compound  space group  expt.  functional  incompressibility [GPa]
AgO  I41/a  -  DFT-r2SCAN  83
ScHfAl6 intermetallic  P4/mmm  -  DFT-r2SCAN  103
Ag2GeS3  Cc  -  DFT-r2SCAN  56
Hf2MnZn6  P-3m1  -  DFT-r2SCAN  111
ordered AlAs0.25Sb0.75  P-4m2  -  PET-OMAD-S (machine-learned potential)  55
ordered LaSe0.75S0.25  Cmmm  -  r2SCAN+rVV10  78
Sc8Ag4Ga3Sn  Pm-3m  -  DFT-PBEsol  91
LaSnS (lanthanum tin sulfide)  P4/nmm  -  r2SCAN+rVV10  71
Cu3MnCr8Se16 (copper manganese chromium selenide)  R3m  -  DFT-r2SCAN  78
Li2BaGeSe2S2  Fmm2  -  PET-OMAD-S (machine-learned potential)  37
Ca7Mg intermetallic  I4/mmm  -  DFT-r2SCAN  19
Ti8Si (titanium silicide)  I4/mmm  -  DFT-r2SCAN  122
SrSF  C2/m  -  DFT-r2SCAN  51
Sr2CaPd3Pt6 intermetallic  R-3m  -  DFT-r2SCAN  140
SrIr2Ga2  Fddd  -  DFT-r2SCAN  99
Mn5Co intermetallic  P-62m  -  DFT-PBEsol  313
Ta3NbSe3S3  Pm  -  PET-OMat-S (machine-learned potential)  78
MgAl2Se2Te2  C2  -  DFT-PBEsol  33
Ca(OH)2-II  -  Ca(OH)2 (P-3m1): bulk modulus = 33 GPa  DFT-r2SCAN  56
Mn2RhIr intermetallic  I4/mmm  -  DFT-r2SCAN  198
Nb3V intermetallic  Cmcm  -  DFT-PBEsol  183
SrV2O6 (strontium vanadium oxide)  Pnma  -  DFT-r2SCAN  84
Np2Rh2Al intermetallic  P4/mbm  -  DFT-PBEsol  134
HfCoIrIn intermetallic  F-43m  -  DFT-r2SCAN  182